PbB2O4 (Pbcn), compare: mixture / RPBE against the same mixture relaxed again / ΔE_RPBE vs. competing-phase mixture -51 meV atom⁻¹
Li3WO4(OH) (P-1), compare: mixture / RPBE against the same mixture relaxed again / ΔE_RPBE vs. competing-phase mixture 52 meV atom⁻¹